Computed values

rhombohedral Li₂MgRuSi (R3m) / r2SCAN+rVV10 / net magnetic moment: 0.00 μB/formula unit
hexagonal niobium(III) nitride (NbN) (P6̄2m) / DFT (r2SCAN) / net magnetic moment: 0.00 μB/formula unit
orthorhombic calcium ferrate(IV) (CaFeO₃) (Imma) / r2SCAN+U / net magnetic moment: 4.0 μB/formula unit
CaMnNb2N4 (Cmcm) / DFT (r2SCAN) / net magnetic moment: 0.00 μB/formula unit
cubic CoFeGeMo (F4̄3m) / DFT (r2SCAN) (remark: another spin order may be lower) / net magnetic moment: 2.91 μB/formula unit
rhombohedral AlCaGeLaTe₂ (R3̄m) / r2SCAN+rVV10 / net magnetic moment: 0.00 μB/formula unit
orthorhombic AlCaPt (Pnma) / DFT (r2SCAN) / net magnetic moment: 0.00 μB/formula unit
tetragonal Ag₇Sb (P4/mmm) / r2SCAN+rVV10 / net magnetic moment: 0.00 μB/formula unit
Sr2YIrO6 (Fm-3m) / DFT (r2SCAN) / net magnetic moment: 2.0 μB/formula unit
rhombohedral NPr₂ (R3̄m) / DFT (r2SCAN) (remark: 4f moments left out) / net magnetic moment: 0.70 μB/formula unit
tetragonal Hg₃Te₄Zn (I4̄2m) / r2SCAN+rVV10 / net magnetic moment: 0.00 μB/formula unit
orthorhombic KNa₂O₅Pu (Immm) / DFT (r2SCAN) / net magnetic moment: 0.00 μB/formula unit
tetragonal B₂C₂Sm (P4/mbm) / PBEsol+SOC (remark: other calculations of this phase find no net moment) / net magnetic moment: 5.53 μB/formula unit
angelellite (As₂Fe₄O₁₁) / DFT (r2SCAN) (remark: not the ground state) / net magnetic moment: 20.00 μB/formula unit
BaSr6Ca3 (P-1) / DFT (r2SCAN) / net magnetic moment: 0.38 μB/formula unit
C15 EuRh₂ / DFT (r2SCAN) / net magnetic moment: 6.23 μB/formula unit
tetragonal Cu₂TiZr₃ (P4mm) / DFT (r2SCAN) / net magnetic moment: 0.00 μB/formula unit
tetragonal FeMn₂Ni (P4/mmm) / DFT (PBE) / net magnetic moment: 7.49 μB/formula unit
monoclinic Bi₂C (P2) / r2SCAN+rVV10 / net magnetic moment: 0.00 μB/formula unit
monoclinic AgBiBr₂Se (C2/m) / HSE06+D3 / net magnetic moment: 0.00 μB/formula unit
Ba2ScRuO6 (Fm-3m) / r2SCAN+SOC (remark: not the ground state) / net magnetic moment: 2.99 μB/formula unit
tetragonal FeSb₂Ti₅ (I4/mcm) / DFT (r2SCAN) (remark: the magnetic order is undecided) / net magnetic moment: 2.46 μB/formula unit
monoclinic Cu₂MgSSe₃Si (Cm) / r2SCAN+rVV10 / net magnetic moment: 0.00 μB/formula unit
half-Heusler titanium cobalt antimonide / BLYP / net magnetic moment: 0.00 μB/formula unit